Simulation summary

Formula; Symmetry; System; Method; Computed band-gap energy [eV]
rhombohedral Na3CoGa3O8; R-3m, No. 166; -; HSE06; 2.94
TiNiAl2; P4/mmm; (110) surface, 4.0 Å film; r2SCAN; 0.00
monoclinic InGa2BSb4; Pm, No. 6; (001) plane strained biaxially by +3%, remaining dimensions unchanged; PBEsol; 0.00
tetragonal TiRhCoTl; I-4m2, No. 119; -; vdW-DF-cx; 0.00